DFT results

Au2HgGeTeSSe2 (space group P1) was studied in SG4, where its unit cell volume equals 198.5 Å³ and its number of formula units Z equals 1.
Within PBE, Ba2PbSnO6 (space group P4/mmm) is found to have a unit cell volume (10 atoms) of 156.4 Å³.
Within r²SCANh, CaBiTaO5 (space group Pbca) is found to have a unit cell volume (Z = 8) of 911.4 Å³ and a volume per atom of 14.24 Å³.
CrB-type tantalum monoboride was studied in PET-MAD-S 1.6 (machine-learned potential), where its unit cell volume equals 89.82 Å³ and its number of formula units Z equals 4.
Ce2SiO4Se (space group Pbcm) was studied in r²SCAN+U, where its unit cell volume equals 507.8 Å³, its number of formula units Z equals 4 and its volume per atom equals 15.87 Å³.
Within r2SCAN, GaSi2 (space group P-3m1) is found to have a unit cell volume (Z = 1) of 53.91 Å³ and a volume per atom of 17.97 Å³.
Within r²SCAN0+SOC, Rb2PoI6 (space group I4/m) is found to have a unit cell volume of 824.9 Å³, a number of formula units Z of 2 and a volume per atom of 45.83 Å³.
LuTaO4 (space group Pc) was studied in PET-MAD-S 1.6 (machine-learned potential), where its unit cell volume (Z = 2) equals 144.8 Å³ and its volume per atom equals 12.07 Å³.
Within r2SCAN, Sc4Au3In (space group R-3m) is found to have a unit cell volume (hexagonal axes, Z = 3) of 481.9 Å³ and a volume per atom of 20.08 Å³.
Cs2HgSn3Se8 (space group P212121) was studied in r2SCAN, where its unit cell volume (56 atoms) equals 1979 Å³ and its volume per atom equals 35.34 Å³.
Sr2ZrTiS6 (space group P-3m1) was studied in PBE, where its unit cell volume equals 237.7 Å³, its number of formula units Z equals 1 and its volume per atom equals 23.77 Å³.
Within PET-MAD-S 1.6 (machine-learned potential), NbWMo (space group C2/m) is found to have a unit cell volume of 198.8 Å³ and a number of formula units Z of 4.
Within r²SCAN-L, Pd2Ni2GeSi (space group P4mm) is found to have a unit cell volume (6 atoms) of 79.74 Å³.
CrC4 (space group P4/mnc) was studied in PET-OMat-S (machine-learned potential), where its unit cell volume equals 92.43 Å³ and its number of atoms in the cell equals 10.
Mo2In2C (space group P63/mmc) was studied in PBEsol, where its unit cell volume equals 162.8 Å³, its number of formula units Z equals 2 and its volume per atom equals 16.28 Å³.
Within LDA, Zn5SSe2Te2 (space group R3m) is found to have a unit cell volume (hexagonal axes) of 564.0 Å³, a number of formula units Z of 3 and a volume per atom of 18.80 Å³.
Within r2SCAN, Na3Bi(BO3)(PO4) (space group P21/m) is found to have a unit cell volume (26 atoms) of 345.3 Å³ and a volume per atom of 13.28 Å³.
Al5NP4 (space group Imm2) was studied in PET-MAD-S 1.6 (machine-learned potential), where its unit cell volume equals 361.8 Å³, its number of atoms in the cell equals 20 and its volume per atom equals 18.09 Å³.
Mg5ZnS2Te4 (space group P3m1) was studied in PBEsol (remark: doubtful), where its unit cell volume equals 343.4 Å³ and its number of atoms in the cell equals 12.
TaSiGe (space group F222) was studied in PBE, where its unit cell volume equals 375.4 Å³, its number of formula units Z equals 8 and its volume per atom equals 15.64 Å³.
sodium iodide (space group Fm-3m) was studied in PBEsol, where its unit cell volume (Z = 4) equals 262.3 Å³.
KLaSe2 (space group R-3m) was studied in r2SCAN, where its unit cell volume (hexagonal axes, Z = 3) equals 389.0 Å³ and its volume per atom equals 32.42 Å³.
Ga2SiTe (space group I-42d) was studied in HSE06+D3, where its unit cell volume (16 atoms) equals 398.4 Å³ and its volume per atom equals 24.90 Å³.
Within PBE, ScFe4Ag2In2 (space group P63/mmc) is found to have a unit cell volume of 315.7 Å³ and a number of formula units Z of 2.
Ba4O2TeSe (space group Amm2) was studied in r2SCAN, where its unit cell volume equals 512.4 Å³, its number of formula units Z equals 2 and its volume per atom equals 32.02 Å³.
Within MACE-MPA-0 (machine-learned potential), Bi4O4SeTe (space group C2/m) is found to have a unit cell volume of 396.3 Å³ and a number of atoms in the cell of 20.
Within PET-OMAD-S (machine-learned potential), YZn (space group R-3m) is found to have a unit cell volume (hexagonal axes, Z = 3) of 144.3 Å³ and a volume per atom of 24.05 Å³.
Within r2SCAN, IrBe3 (space group Fm-3m) is found to have a unit cell volume of 154.9 Å³ and a number of atoms in the cell of 16.
Within r2SCAN, V3C2 (space group Cmcm) is found to have a unit cell volume of 194.0 Å³ and a number of atoms in the cell of 20.
SnSi3O8 (space group Imm2) was studied in SevenNet-0 (machine-learned potential), where its unit cell volume (48 atoms) equals 438.3 Å³.
NaP5 (space group Pnma) was studied in r2SCAN, where its unit cell volume equals 505.9 Å³ and its number of formula units Z equals 4.
Within HSE06, Ba3GeS4 (space group Pmn21) is found to have a unit cell volume (16 atoms) of 502.9 Å³.